Compound  Space group  Theory  Remark  Result
AlB2-type Si₂Th  -  GGA-PBE  -  volume of the unit cell 61.50 Å³; number of atoms in the cell 3
IrNa₄O₄  I4/m  SevenNet-0 (machine-learned potential)  -  volume of the unit cell (Z = 2) 256.3 Å³; volume per atom 14.24 Å³
Cu₂Rh  P6̄2m  HSE  doubtful  volume of the unit cell (9 atoms) 117.3 Å³
body-centered cubic Au  -  LAK  -  volume of the unit cell (2 atoms) 38.72 Å³